Calculated properties

Sr2Ta2O7 in Cmcm by r²SCAN → unit cell volume 616.4 Å³, number of formula units Z 4, volume per atom 14.01 Å³
C$_9$H$_3$F$_2$NO$_2$S in C2/c by rVV10 → unit cell volume 1651 Å³, number of atoms in the cell 144